Computed values

Q: What does r2SCAN+rVV10 give for Rb2OsCl6 [I4/mmm]?
A: The unit cell volume (Z = 2) is 474.5 Å³ and the volume per atom is 26.36 Å³.

Task: estimate the OFR2 result for TaCo7 [Fm-3m].
Answer: unit cell volume (32 atoms) 358.0 Å³

Q: What does HSEsol give for RbZnP [P63/mmc]?
A: The unit cell volume (Z = 2) is 153.4 Å³.

Q: What does r²SCAN give for K3InV2O8 [P-3m1]?
A: The unit cell volume is 216.4 Å³ and the number of formula units Z is 1.